Simulation summary

Fe$_2$AgAl$_3$ intermetallic (P4/mmm, tetragonal)
functional: DFT (r2SCAN)
remark: other calculations of this phase find no net moment
net magnetic moment: 1.05 μB per formula unit

Cu(N2)(PF6) (P213)
functional: r²SCAN+rVV10
net moment: 0.00 μB/formula unit

Mn$_2$Fe$_2$CoNi$_3$ intermetallic (P4mm, tetragonal)
functional: DFT (r2SCAN)
remark: another spin order may be lower
magnetic moment: 16.12 μB/formula unit

Zr$_2$CrMnFe$_2$ intermetallic (C2/m, monoclinic)
functional: DFT (r2SCAN)
remark: doubtful; another spin order may be lower
magnetic moment: 4.07 μB/formula unit

Hf$_2$ZnGe$_3$Se (P4/nmm, tetragonal)
functional: DFT (r2SCAN)
magnetic moment: 0.00 μB/formula unit

lithium cobalt iron oxide (Li$_2$CoFe$_3$O$_6$) (C2/m, monoclinic)
functional: r²SCAN+U
remark: the magnetic order is undecided
net magnetic moment: 11.00 μB/formula unit

Pt$_4$Si$_3$P$_2$S$_3$ (R3, rhombohedral)
functional: hybrid DFT (HSE06)
total magnetic moment per formula unit: 0.00 μB

terbium aluminum silicide (TbAl$_2$Si$_2$) (P-3m1, trigonal)
functional: DFT (r2SCAN)
remark: 4f moments left out
total spin moment: 0.00 μB per formula unit

nickel hafnium fluoride (NiHfF$_6$) (Fm-3m, cubic)
functional: DFT (PBE)
remark: other calculations of this phase find no net moment
total spin moment per formula unit: 2.0 μB

MnGe (manganese monogermanide) (P6/mmm, hexagonal)
functional: DFT (r2SCAN)
net moment per formula unit: 2.21 μB

La$_2$Rh$_2$AsPO$_2$ (P4mm, tetragonal)
functional: DFT (r2SCAN)
net magnetic moment: 0.60 μB per formula unit

Ca$_2$Co$_2$P$_2$N (C2/m, monoclinic)
functional: DFT (r2SCAN)
net magnetic moment: 1.66 μB per formula unit

KEuHfNbO$_6$ (P4/nmm, tetragonal)
functional: DFT (r2SCAN)
remark: another spin order may be lower
total magnetic moment: 6.86 μB per formula unit

Sr$_2$SeS (R-3m, rhombohedral)
functional: DFT (r2SCAN)
magnetic moment per formula unit: 0.00 μB

TiNiPd2Pt2 (Pmc21)
functional: DFT (r2SCAN)
magnetic moment: 0.49 μB per formula unit

MgGeO3 (R3c)
functional: DFT (r2SCAN)
net magnetic moment: 0.00 μB per formula unit

SiTe$_2$Se$_2$ (R-3m, rhombohedral)
functional: r²SCAN+rVV10
total spin moment: 0.00 μB/formula unit

manganese copper aluminum germanide (Mn$_4$Cu$_2$AlGe) (I4mm, tetragonal)
functional: DFT (r2SCAN)
total spin moment: 0.00 μB/formula unit

nickel vanadium sulfide (NiV$_3$S$_6$) (P-1, triclinic)
functional: DFT (r2SCAN)
magnetic moment: 3.0 μB/formula unit

cinnabar mercury telluride (P3$_1$21, trigonal)
functional: r²SCAN+rVV10
magnetic moment: 0.00 μB/formula unit

HfFe$_2$ intermetallic (Fd-3m, cubic)
functional: revPBE
magnetic moment: 3.35 μB per formula unit

EuRhPdAl9 (P-6m2)
functional: DFT (PBEsol)
remark: another spin order may be lower
magnetic moment: 7.19 μB per formula unit

L12 Ni3Fe (Pm-3m)
functional: hybrid DFT (HSE06)
magnetic moment: 6.10 μB/formula unit

NaLi$_{11}$Cu$_6$Sn$_6$ intermetallic (P3m1, trigonal)
functional: r²SCAN+rVV10
net moment: 0.00 μB/formula unit